First-principles data

RuCo2NiRh2Al6 in Pmm2; r2SCAN+rVV10; N(E) within ~0.4 eV of E_F: 0.319 states/eV per atom
Zr5BSn3 in P63/mcm; HISS; N(E) within ~0.4 eV of E_F: 0.490 states/eV per atom
Zr2CoNi in P21/m, Al substituting for Co, 12.5% Al; HSE; N(E) within ~0.4 eV of E_F: 0.546 states/eV per atom
Ta2NbV3N6 in P-6, neutral V-on-Ta antisite (site 2 of 2), 36-atom cell; r²SCAN; N(E) within ~0.4 eV of E_F: 0.269 states/eV per atom
Sn₄Pd₃IrCa₂ in P4̄m2, no. 115, In substitutional on Sn (InSn) (site 1 of 3), 1/16 substitution; r²SCAN; N(E) within ~0.4 eV of E_F: 0.436 states/eV per atom
ordered Ge₁.₅Si₃.₅C in P3m1, no. 156, In substitutional on Ge (InGe) (next to 1 Ge and 3 Si), 1/12 substitution; HSE; N(E) within ~0.4 eV of E_F: 0.075 states/eV per atom
ordered FeSn₀.₅Si₀.₅ in Immm, no. 71; GGA-PBEsol; N(E) within ~0.4 eV of E_F: 0.724 states/eV per atom; maximum phonon frequency at Γ (simulation cell): 287.8 cm-1
Pt₅Co₆Ti in Cmmm, no. 65; AM05; N(E) within ~0.4 eV of E_F: 1.215 states/eV per atom; spin polarisation in the vicinity of the Fermi level: -56.51 %; highest spin moment of any atom: 1.548 Bohr magnetons
PtSn₂WS₈ in P2/m, no. 10; rev-vdW-DF2; N(E) within ~0.4 eV of E_F: 0.249 states/eV per atom
CuLiTi₄ in Cmmm, no. 65; optB86b-vdW; N(E) within ~0.4 eV of E_F: 0.887 states/eV per atom
GaTa₂C MAX phase, Pt substitutional on Ga (PtGa), 1/8 substitution; GGA-PBEsol; N(E) within ~0.4 eV of E_F: 0.356 states/eV per atom
CoNbSi in P6̄2m, no. 189; r²SCAN; N(E) within ~0.4 eV of E_F: 0.787 states/eV per atom
InPd₂SrSi in P4/nmm, no. 129, neutral Pd on the In site (PdIn), 30-atom host supercell; HISS; N(E) within ~0.4 eV of E_F: 0.403 states/eV per atom
TiHfGe in I4/mmm, no. 139, neutral Ge on the Hf site (GeHf), 30-atom host supercell; HSE; N(E) within ~0.4 eV of E_F: 0.599 states/eV per atom
NiCo₃P₄ in Pm, no. 6; HISS; N(E) within ~0.4 eV of E_F: 0.311 states/eV per atom
Ir₆Ti₂B in Fm3̄m, no. 225, vanadium substitutional on Ti, 1/8 substitution; revTPSS; N(E) within ~0.4 eV of E_F: 0.483 states/eV per atom
GaAu₄Ba₂Ge₃ in P4̄m2, no. 115, neutral H interstitial defect (Hᵢ), 30-atom host supercell; r2SCAN+SOC (remark: doubtful: the average over energy may be far from the value at the Fermi level itself, and can even change the other way); N(E) within ~0.4 eV of E_F: 0.419 states/eV per atom
TiIr6Rh in Fm-3m, Co substituting for Rh, 1 in 4; GGA-PBEsol; N(E) within ~0.4 eV of E_F: 0.867 states/eV per atom; spin polarisation in the vicinity of the Fermi level: 0.66 %; highest spin moment of any atom: 1.338 Bohr magnetons
ZrSrPI in R3m, no. 160, Na substitutional on Sr (NaSr), 1/7 substitution; GGA-PBEsol (remark: doubtful: the average over energy may be far from the value at the Fermi level itself, and can even change the other way); N(E) within ~0.4 eV of E_F: 0.539 states/eV per atom
Ti₂NbHf₂C₅ in R3̄m, no. 166, neutral vacant Ti site (VTi), 40-atom host supercell; r2SCAN+SOC; N(E) within ~0.4 eV of E_F: 0.228 states/eV per atom
Te₃As₄ in C2/m, no. 12, neutral As self-interstitial (Asᵢ), 42-atom host supercell; PBEsol+D3; N(E) within ~0.4 eV of E_F: 0.334 states/eV per atom
Co₇Ir₅ in P3m1, no. 156; r²SCAN (remark: not the ground state); N(E) within ~0.4 eV of E_F: 0.827 states/eV per atom; spin polarisation in the vicinity of the Fermi level: -30.10 %; highest spin moment of any atom: 2.137 Bohr magnetons
TiSn3S4Te4 in C2, -1.5% biaxial strain in the (100) plane; OFR2; N(E) within ~0.4 eV of E_F: 0.384 states/eV per atom
A15 V₃Ge in Pm3̄n, no. 223, Rh substitutional on vanadium (Rh_V), 1/24 substitution; r2SCAN+SOC; N(E) within ~0.4 eV of E_F: 1.022 states/eV per atom